crystal  space group  system  functional  remark  RPA energy released on N2 uptake [eV per molecule]
MnCoAs  Pnma  reaction: uptake_N2  the RPA on a reaction (on r2SCAN's orbitals, with some energies from r2SCAN)  from its rivals  0.51